With r2SCAN+rVV10, we obtain for Rb5PtO2Se (#123) an energy above the hull (EAH) of 0.0 meV per atom, an E_coh per atom of 3.23 eV per atom, a density of 4.32 g/cm^3 and a formation energy E_f calculated with spin–orbit coupling (SOC) of -1.152 eV per atom. Calculations on Zr3Zn (Pm-3n) with HSE06 hybrid DFT yield a theoretical bandgap of 0.00 eV.